compound, symmetry, case, functional, remark, result
Rb2Pd3Se4, Fddd, interstitial H, r²SCAN+rVV10 with HSE06 band edges, -, unpaired electrons (charge +1) 0.00; unpaired electrons (charge 0) 1
MgZnSSe, Pm, -, HSE06 hybrid DFT, -, calculated widest gap near the Fermi level 3.140 eV; calculated gap between filled and empty levels 3.140 eV
RbFeTiS3, "Cmcm, #63", -, r2SCAN meta-GGA, -, mean electron mass 1.60 electron masses
VAu3, P4/mmm, -, r2SCAN meta-GGA, not the ground state; doubtful, calculated band gap 0.00 eV
Zr4AlSnN2, P-6m2, -, r2SCAN meta-GGA, -, interband ε2 (0.5 eV) 50; interband ε2 (0.75 eV) 34; interband ε2 (1 eV) 33; interband ε2 (1.25 eV) 25; interband ε2 (1.5 eV) 19; interband ε2 (2 eV) 19
ScMnRhPt, "F-43m, #216", -, r²SCAN + SOC, -, "orbital moments (spins along a, Mn) 0.010 μB; orbital moments (spins along a, Rh) 0.028 μB; orbital moments (spins along a, Pt) 0.051 μB"
ordered Cs0.5Rb1.5PtBiSb, "Cm, #8", 2 + 2 superlattice, r2SCAN meta-GGA, doubtful, hole mass (harmonic mean over directions) 0.344 m_e
Ce2SnAt2, "R-3m, #166", -, r²SCAN+rVV10, -, "electrons per atom (filled shells, Sn 5p) 3.1; band centre from the valence band top (filled shells, Sn 5p) -0.76 eV; electrons per atom (filled shells, At 6p) 5.2; band centre from the valence band top (filled shells, At 6p) -3.17 eV"
Cs2PdIrO6, "P-3m1, #164", -, r2SCAN meta-GGA, -, field gradient Vzz (Cs) 5.97 ×10²¹ V/m²; field gradient's asymmetry (Cs) 0.02; quadrupole coupling size (Cs) 0.495 MHz; highest NQR line (Cs) 0.106 MHz; field gradient Vzz (O) -9.84 ×10²¹ V/m²; field gradient's asymmetry (O) 0.67
PbZrO3, Pnma, holes, HSE06 + SOC, -, Seebeck coefficient at 600 K (doping 1e+18 per cm³) 665 μV/K; Seebeck coefficient at 600 K (doping 1e+19 per cm³) 467 μV/K; Seebeck coefficient at 600 K (doping 1e+20 per cm³) 274 μV/K; Seebeck coefficient at 600 K (doping 1e+21 per cm³) 109 μV/K
InAlP2(001) with a C49-TiSi2 overlayer, -, -, r2SCAN meta-GGA, -, interface energy 0.31 J/m²
Ti4Co2Al5, "P2/m, #10", -, EAM (force field), doubtful: it relaxed to a cell whose proportions differ from the given one's by over 8%, volume 16.6 Å³ per atom
ordered TiPtNiIn0.5Al0.5, "P-4m2, #115", "+1% uniaxial strain along [001], other dimensions held", r2SCAN meta-GGA, -, density of states within about 0.2 eV of the Fermi level 0.770 states/eV per atom
KPb12MoS14, "R-3, #148", -, r²SCAN+rVV10, the magnetic order is undecided, largest atomic moment 2.06 μB; magnetisation 0.05 T; lead of parallel spins over the best other order 1 meV per magnetic atom
Cu2In, "C2/c, #15", -1.2% biaxial strain in the (010) plane, MS-B86bl, -, density of states within about 0.2 eV of the Fermi level 0.282 states/eV per atom
Ba3Ag2Zn2P4, "P-3m1, #164", -, r²SCAN+rVV10, -, mean phonon frequency (Ba) 91 cm-1; mean phonon frequency (Ag) 106 cm-1; mean phonon frequency (Zn) 112 cm-1; mean phonon frequency (P) 224 cm-1